Computed values

Task: estimate the r²SCAN result for CaLa3Pd4 (Im-3m).
Answer: elastic stiffness constant C11 109 GPa, elastic stiffness constant C12 52.9 GPa and elastic stiffness constant C44 16.3 GPa

Task: estimate the GGA-PBEsol result for Cr6AgSe8 (R-3).
Answer: electronic DOS in a window of about ±0.4 eV centered on the Fermi energy 0.680 states/eV per atom, Voigt–Reuss–Hill shear modulus 23.76 GPa, VRH Young's modulus 64.30 GPa, single-crystal elastic constant C11 91.95 GPa, single-crystal elastic constant C12 49.95 GPa and single-crystal elastic constant C13 50.30 GPa

Q: What does r2SCAN+rVV10 give for EuGdSe2 (R-3m)?
A: The plasma energy ħω_p is 3.97 eV, the root mean square (RMS) electron velocity on the Fermi surface is 6.17 ×10⁵ m/s, the figure of merit ρ0λ is 20.0 ×10⁻¹⁶ Ω m², the ωp,min is 3.34 eV, the largest principal plasma frequency is 4.26 eV and the ρλ along the most favorable axis is 17.8 ×10⁻¹⁶ Ω m².

Q: What does HSE06+D3(BJ) give for Sb4Se3 (R-3m) (at 2 GPa)?
A: The V/N is 25.5 Å^3/atom.

Q: What does GGA-PBEsol give for the (010) surface of ZrCoGe (Pnma) (3.9 Å film)?
A: The workfunction is 4.40 eV.

Task: estimate the r²SCAN result for Ta3VRu4 (Pmmm).
Answer: density of states at the Fermi level with spin-orbit coupling 0.66 per eV per atom and E_coh with spin-orbit coupling 6.81 eV atom⁻¹

Q: What does r²SCAN give for Y4Cu3O4S4 (I-42m)?
A: The elastic stiffness constant C11 is 178 GPa, the elastic stiffness constant C12 is 64.5 GPa, the elastic stiffness constant C13 is 59.3 GPa, the elastic stiffness constant C33 is 109 GPa, the elastic stiffness constant C44 is 30.7 GPa and the elastic stiffness constant C66 is 60.2 GPa.

Q: What does r2SCAN+rVV10 give for CrTi3Te8 (R-3m)?
A: The number of electrons in occupied 3d states per Cr atom is 4.9, the DOS-weighted average of E − EF over occupied Cr 3d states is -2.03 eV, the number of electrons in occupied 3d states per Ti atom is 2.8, the DOS-weighted average of E − EF over occupied Ti 3d states is -2.23 eV, the number of electrons in occupied 5s states per Te atom is 1.8 and the DOS-weighted average of E − EF over occupied Te 5s states is -10.97 eV.

Q: What does r²SCAN give for LaNiIrGa2 (I-4m2)?
A: The reflectance at a wavelength of 450 nm is 48 %, the reflectance at a wavelength of 550 nm is 49 %, the reflectance at a wavelength of 633 nm is 56 % and the reflectance at a wavelength of 650 nm is 57 %.

Q: What does r²SCAN give for NiRhGaAl (Pmmm)?
A: The Ni 3d projected DOS at the Fermi level (states/eV per Ni atom) is 0.53, the Rh 4d projected DOS at the Fermi level (states/eV per Rh atom) is 0.51, the Ga 4s projected DOS at the Fermi level (states/eV per Ga atom) is 0.033, the Ga 4p projected DOS at the Fermi level (states/eV per Ga atom) is 0.23 and the Al 3p projected DOS at the Fermi level (states/eV per Al atom) is 0.24.

Task: estimate the r2SCAN+U result for SmVO3 (Pnma).
Answer: mean Bader charge on samarium atoms 2.19 e, mean Bader charge on vanadium atoms 1.93 e and mean Bader charge on oxygen atoms -1.37 e

Q: What does r2SCAN shifted to the HSE06 gap give for K3Y2TiS6 (C2/m)?
A: The index of refraction at 589 nm almost perpendicular to the ab-plane is 2.11, the RI at 589 nm (along b) is 2.26 and the real part of the refractive index at 589 nm with the electric field 7° off the a axis is 2.29.

Q: What does HSE give for the vacancy-Si pair (V_Zr–Si_Hf) in HfZrO4 (Pc) (ordered alloy phase) (remark: the host may rearrange around Si_Hf–v_Zr(-1); Si_Hf–v_Zr can rearrange into a lower defect)?
A: The total magnetization for charge state q = -1 is 1 μ_B.

Q: What does r2SCAN+rVV10 give for Ga2SnSe4 (Cccm)?
A: The V/N is 25.4 Å^3/atom.

Q: What does r2SCAN with HSE06 band edges give for a native O interstitial in tetragonal perovskite SrHfO3 (under the most favorable growth conditions for the defect) (remark: further charges may be stable; The perfect crystal gains by a distortion that a defect or a carrier set off in another calculation, so it is probably unstable at 0 K, and these numbers are for the undistorted form)?
A: The formation energy in the +2 charge state with the Fermi level at the valence band maximum is 1.26 eV, the formation energy in the 0 charge state with the Fermi level at the valence band maximum is 2.08 eV, the formation energy in the -1 charge state with the Fermi level at the valence band maximum is 4.57 eV and the formation energy in the -2 charge state with the Fermi level at the valence band maximum is 7.05 eV.

Task: estimate the r2SCAN+rVV10 result for (Br3)(AsF6) (P-1).
Answer: mean Bader basin volume V_Bader of As 5.0 Å3, mean Bader basin volume V_Bader of Br 29.8 Å3 and mean Bader basin volume V_Bader of F 14.7 Å3

Q: What does HSE06+SOC give for electron carriers in Ir4Si5 (P2_1/m)?
A: The Seebeck coefficient α for a doping density of 1e+18/cm³ at room temperature is -2 μV K⁻¹, the Seebeck coefficient α for a doping density of 1e+19/cm³ at room temperature is -2 μV K⁻¹, the Seebeck coefficient α for a doping density of 1e+20/cm³ at room temperature is -2 μV K⁻¹ and the Seebeck coefficient α for a doping density of 1e+21/cm³ at room temperature is 0 μV K⁻¹.

Task: estimate the r²SCAN result for SrLaNi4Si2 (P-6m2).
Answer: Re(ε) at 633 nm -1.6 and imaginary part of the dielectric function at 633 nm 12

Task: estimate the PBEsol+DMFT at 600 K with a fixed double counting, paramagnetic result for Ti2Sn (P6_3/mmc) (double counting: fixed, bands: pbesol, kelvin: 600).
Answer: DMFT gap in the paramagnetic phase 0.0 eV, largest persistent on-site moment along one axis in the paramagnetic DMFT solution 0.25 μ_B and largest instantaneous local magnetic moment along one axis from DMFT 1.70 μ_B

Q: What does r²SCAN give for Ag6Cu3F14 (P3)?
A: The energy above the convex hull is 126 meV/atom, the cohesive energy Ec is 3.16 eV atom⁻¹ and the ρ_calc is 5.78 g/cm3.

Q: What does r2SCAN0 give for UB4 (P4/mbm) (remark: in its own antiferromagnetic order)?
A: The net magnetic moment μ is 0.00 μ_B/atom.

Q: What does r²SCAN give for MgAl2Si2 (P-3m1) (spin-orbit: if heavy)?
A: The ω_log (r2SCAN, with any SOC correction) is 18.3 meV and the product λ⟨ω²⟩ of EPC constant and mean square phonon frequency in r2SCAN, with any SOC correction is 167 meV².

Q: What does r2SCAN+rVV10 give for BaSe (100)/BaO2 (001)?
A: The work of separation W_sep is 0.460 J/m^2, the minimum atom–atom distance between film and substrate is 2.72 angstrom and the interfacial dipole energy is 0.311 eV.

Q: What does r2SCAN+rVV10 give for Th (111)/rhombohedral LaAlO3 (0001) (remark: this method failed a lab check: work of separation)?
A: The work of separation W_sep is 1.49 J/m^2.